Computed values

## tetragonal InAg3 [No. 139], +1.6% uniaxial strain along [001], other dimensions held
DFT-LDA results
computed bandgap: 0.00 eV

## tetragonal Ag2RbPS4 [No. 121]
r2SCAN+rVV10 results
mean Rb Bader volume: 24.2 Å3
mean Ag Bader volume: 22.2 Å3
mean P Bader volume: 10.4 Å3
mean S Bader volume: 25.8 Å3

## fergusonite lutetium niobate, Ge_Nb
r2SCAN, against HSE06's band edges results
acceptor ionization energy ΔE_A from the valence band edge: 1.09 eV
ionisation energy of the defect's deepest level with respect to the closer band edge: 1.09 eV
defect-related photoluminescence (PL) peak energy: 2.79 eV
classical carrier capture barrier ΔE_b: 1.44 eV

## In2Ti3Se6 [P-1]
r²SCAN results
centre of gravity of the occupied Se 4p states with respect to the Fermi energy: -3.45 eV

## orthorhombic W3NbSi8 [No. 47]
r²SCAN results
average volume per atom: 13.7 Å^3/atom

## amorphous As0.35Te0.53S0.12
r2SCAN+rVV10 results
remark: a learned potential made the glass; this method failed its lab check; its conductivities tend to be low
Allen-Feldman thermal conductivity at 100 K: 0.123 W/m·K
Allen-Feldman thermal conductivity at 150 K: 0.128 W/m·K
Allen-Feldman thermal conductivity at 200 K: 0.130 W/m·K
Allen-Feldman thermal conductivity at 250 K: 0.131 W/m·K
Allen-Feldman thermal conductivity at 400 K: 0.132 W/m·K
Allen-Feldman thermal conductivity at 500 K: 0.132 W/m·K

## BaY3Pd [Pm-3m]
WC results
DOS within ~0.2 eV of E_F: 1.472 states/eV per atom

## orthorhombic Hf2Sb2S7 [No. 44]
r2SCAN+rVV10 results
effective electron mass in the a direction: 0.41 m_0
electron effective mass m_e* along the b direction: 1.7 m_0
electron effective mass along the c axis: 8.1 m_0

## trigonal CsSbP2O8 [No. 147], Cl_O, site 2d at 1/3 2/3 0.15
r2SCAN with HSE06 band edges results
no. of unpaired electrons for defect charge +1: 0.00
no. of unpaired electrons for defect charge 0: 1
no. of unpaired electrons for defect charge -1: 0.00

## orthorhombic B5O3N3 [No. 40]
HSE results
computed bandgap: 5.81 eV

## rhombohedral AgSbS3 [No. 148]
r2SCAN+rVV10 results
first-order pressure coefficient of the electronic gap: 20.3 meV/GPa
computed band gap volume deformation potential: -0.73 eV
computed dE_g^dir/d ln V: -1.37 eV
B: 36.1 GPa

## rhombohedral ordered SnTe0.5Se0.5 [No. 160]
r2SCAN+rVV10 results
average net Bader charge per Sn atom: 0.75 e
average net Bader charge per Te atom: -0.64 e
average net Bader charge per Se atom: -0.86 e

## tetragonal cobalt(II) fluoride [No. 136]
HSEsol results
rigidity modulus μ of the isotropic aggregate: 35.0 GPa
isotropic modulus of elasticity E: 95.9 GPa
isotropic Poisson's ratio: 0.368
stiffness matrix element C11: 132 GPa
stiffness matrix element C12: 116 GPa
stiffness matrix element C13: 97.3 GPa
measured: shear modulus 39.22 GPa (rutile, 298 K, Hill average from single-crystal elastic constants, resonance), Poisson's ratio 0.347 (rutile, 298 K, Hill average from single-crystal elastic constants, ultrasonic pulse)

## P63/mmc Zr2InN(0001) on Fm-3m HfN(100)
r2SCAN+rVV10 results
ideal work of separation (W_sep): 2.69 J m-2
closest atomic contact across the interface: 2.77 angstrom
V_CPD: 2.41 eV

## tetragonal La2NTeF [No. 119], at 300 K
r²SCAN results
lattice thermal conductivity κ_L of an individual 100 nm crystallite along the a axis: 4.0 W/m·K
lattice contribution to the thermal conductivity along b within one grain of size 100 nm: 4.0 W/m·K
intragrain lattice thermal conductivity along c for a grain size of 100 nm: 1.3 W/m·K

## Ni5ZrO4(BO3)2 [Pmc21]
r2SCAN+U results
O 2p orbital occupancy per atom: 5.1
normalized first moment of the occupied O 2p projected density of states about the VBM: -4.62 eV

## K2ZrS4 [Pbca]
r2SCAN+rVV10 results
average electron effective mass: 6.60 m_0

## tetragonal IrMnHf2 [No. 123]
r²SCAN results
unscreened intraband plasma energy: 2.83 eV
smallest eigenvalue of the unscreened plasma frequency tensor: 2.17 eV
lowest plasmon frequency: 15.61 eV
solar absorptivity of the opaque material: 46 %
visible light transmittance of a 10 nm film: 21 %
width of the photon-energy range with hyperbolic dispersion: 0.00 eV

## tetragonal Cu2CaO4 [No. 88]
r2SCAN+U results
B_0: 131 GPa

## SrLaI4 [C2/c]
r2SCAN+rVV10 results
interband imaginary permittivity ε″ at 3 eV: 0.22
interband imaginary permittivity ε″ at 5 eV: 5.2

## monoclinic C9H3N3 [No. 15]
r2SCAN+rVV10 results
E_hull: 699 meV/atom
cohesive energy (E_coh): 5.47 eV atom⁻¹
ρ: 1.33 g/cc

## tetragonal Al2InN3 [No. 119], -0.5% biaxial strain in the (001) plane
GGA-PBEsol results
energy relative to the unstrained structure: 0.437 meV/atom
average in-plane normal stress (+ tensile, − compressive): -1.067 GPa

## YNi4Rh [Cmmm]
r²SCAN results
B_0: 166 GPa

## tetragonal NaK2SbSe4 [No. 121]
r²SCAN results
bandgap (r2SCAN, SOC not included): 1.68 eV